## CsPaS₃ (R-3m)
r2SCAN+rVV10 results
total magnetic moment: 0.00 μB per formula unit

## Fe4GeSe6 (P-4m2)
DFT-r2SCAN results
total magnetic moment: 0.00 μB per formula unit

## Tl2Sn2S3 (C2/c)
DFT-r2SCAN results
total magnetic moment: 0.00 μB per formula unit

## Cu₃SiTe (I4/mmm)
r2SCAN+rVV10 results
total magnetic moment: 0.00 μB per formula unit

## NiPt (R-3m)
DFT (LDA) results
total magnetic moment: 0.97 μB per formula unit

## KPrTe2 (R-3m)
DFT-r2SCAN results
remark: 4f moments left out
total magnetic moment: 0.00 μB per formula unit

## CoPt2Zn (P4mm)
DFT-r2SCAN results
remark: another spin order may be lower
total magnetic moment: 2.05 μB per formula unit

## LaPt (Fm-3m)
DFT-PBE results
total magnetic moment: 0.00 μB per formula unit

## Ag₅Cl₇ (I4/mmm)
DFT-HSE06 results
total magnetic moment: 0.00 μB per formula unit

## PbSn₂F₆ (P-1)
DFT-r2SCAN results
total magnetic moment: 0.00 μB per formula unit

## SmFe₂C₂ (I4/mmm)
DFT-HSE06 results
remark: another spin order may be lower
total magnetic moment: 5.28 μB per formula unit

## Cu₃Nb₂O₈ (P-1)
vdW-DF-cx results
remark: not the ground state
total magnetic moment: 0.00 μB per formula unit